DFT results

r2SCAN+rVV10 predicts that monoclinic Ca₂Zn₂Bi₃ (C2/m) has a mean Bader atomic volume of calcium of 15.3 Å³, a mean Bader atomic volume of zinc of 19.2 Å³ and a mean Bader atomic volume of bismuth of 41.5 Å³.
r²SCAN predicts that orthorhombic Ba(SeH)F (Amm2) has a mean Bader atomic volume of barium of 26.5 Å³, a mean Bader atomic volume of hydrogen of 7.0 Å³, a mean Bader atomic volume of selenium of 37.3 Å³ and a mean Bader atomic volume of fluorine of 15.2 Å³.
r2SCAN+U predicts that tetragonal Sr₂CuRuO₆ (I4/m) has a mean Bader atomic volume of strontium of 15.6 Å³, a mean Bader atomic volume of copper of 8.6 Å³, a mean Bader atomic volume of ruthenium of 9.2 Å³ and a mean Bader atomic volume of oxygen of 12.1 Å³.
r2SCAN+U+rVV10 gives monoclinic KSrCuBr₅ (C2/c) a mean Bader atomic volume of potassium of 23.8 Å³, a mean Bader atomic volume of strontium of 19.4 Å³, a mean Bader atomic volume of copper of 14.9 Å³ and a mean Bader atomic volume of bromine of 43.1 Å³.
r²SCAN gives Zr6AuGa (Pm-3) a mean Bader atomic volume of zirconium of 18.5 Å³, a mean Bader atomic volume of gold of 29.3 Å³ and a mean Bader atomic volume of gallium of 25.3 Å³.
r²SCAN gives monoclinic Bi₂MgSnO₆ (P2₁/c) a mean Bader atomic volume of bismuth of 17.0 Å³, a mean Bader atomic volume of magnesium of 4.7 Å³, a mean Bader atomic volume of tin of 9.7 Å³ and a mean Bader atomic volume of oxygen of 13.2 Å³.
r²SCAN gives monoclinic Al₂Te₄O₁₁ (P2₁/c) a mean Bader atomic volume of aluminum of 3.2 Å³, a mean Bader atomic volume of tellurium of 19.5 Å³ and a mean Bader atomic volume of oxygen of 14.5 Å³.
r²SCAN predicts that tetragonal Hf₃Au₄ (I4/mmm) has a mean Bader atomic volume of hafnium of 15.3 Å³ and a mean Bader atomic volume of gold of 21.4 Å³.
r²SCAN gives orthorhombic Na₄Ag₂AsP (Amm2) a mean Bader atomic volume of sodium of 10.3 Å³, a mean Bader atomic volume of silver of 28.4 Å³, a mean Bader atomic volume of arsenic of 40.6 Å³ and a mean Bader atomic volume of phosphorus of 38.1 Å³.
r²SCAN gives monoclinic Sc₆Pt₅Sn (P2/m) a mean Bader atomic volume of scandium of 10.5 Å³, a mean Bader atomic volume of platinum of 26.9 Å³ and a mean Bader atomic volume of tin of 24.3 Å³.
r²SCAN gives CaAs2 (Pnma) a mean Bader atomic volume of calcium of 14.0 Å³ and a mean Bader atomic volume of arsenic of 27.7 Å³.
r²SCAN predicts that trigonal Rb₃NaBe₂F₈ (P3̄m1) has a mean Bader atomic volume of rubidium of 24.5 Å³, a mean Bader atomic volume of sodium of 7.8 Å³, a mean Bader atomic volume of beryllium of 1.3 Å³ and a mean Bader atomic volume of fluorine of 15.9 Å³.